Simulation summary

compound, space group, theory, conduction-band effective mass [m₀]
PbAc₂CoO₆, P2₁/c, r2SCAN+U, 0.52